When iron monoboride (space group Pnma, #62) is calculated with GGA-PBEsol, the cell volume V is 61.69 Å³ and the number of formula units Z is 4. We ran r2SCAN meta-GGA on LiMgIn2 (space group I4/mmm, #139) and found that its cell volume V (Z = 2) is 171.1 Å³. We ran r2SCAN meta-GGA on ZnMn2O3 (space group P-4m2) and found that its cell volume V (Z = 2) is 149.4 Å³. We ran GGA-PBEsol on Zn2CdBeS2Te2 (space group Pm, #6) and found that its cell volume V (8 atoms) is 187.2 Å³. When Ba3Mg2Cu2As4 (space group P-3m1, #164) is calculated with GGA-PBEsol, the cell volume V (11 atoms) is 275.9 Å³. We ran r²SCAN+rVV10 on GdBi30CrSe40S8 (space group P1, #1) and found that its cell volume V (Z = 1) is 2347 Å³. When CdZnO2 (space group P3m1, #156) is calculated with PBE+D4, the cell volume V is 57.25 Å³ and the number of formula units Z is 1. When chromium(III) oxide chloride (space group Pmmn, #59) is calculated with HSE06 hybrid DFT, the cell volume V (6 atoms) is 107.7 Å³. When ScAl4P3Se3 (space group Pmm2) is calculated with r²SCAN+D3(BJ)-ATM, the cell volume V is 258.6 Å³ and the number of atoms in the cell is 11. When GaGeSe (space group P-3m1) is calculated with r²SCAN+D4, the cell volume V is 144.7 Å³ and the number of formula units Z is 2. We ran r²SCAN+rVV10 on Co2TeSeBr2 (space group Pmm2, #25) and found that its cell volume V (6 atoms) is 132.2 Å³ and its volume per atom is 22.04 Å³. When Cd2SeTe (space group P3m1, #156) is calculated with SevenNet-0 (machine-learned potential), the cell volume V is 132.5 Å³ and the number of formula units Z is 1. When SiGe (space group P63/mmc, #194) is calculated with GGA-PBEsol, the cell volume V is 70.33 Å³, the number of formula units Z is 2 and the volume per atom is 17.58 Å³. We ran GGA-PBE on BP (space group Fm-3m) and found that its cell volume V is 80.94 Å³ and its number of atoms in the cell is 8. When Na2CdO2 (space group I4/mmm, #139) is calculated with r2SCAN meta-GGA, the cell volume V (Z = 2) is 151.2 Å³. When SnSiO4 (space group P-3m1, #164) is calculated with SevenNet-l3i5 (machine-learned potential), the cell volume V is 267.7 Å³, the number of atoms in the cell is 12 and the volume per atom is 22.31 Å³.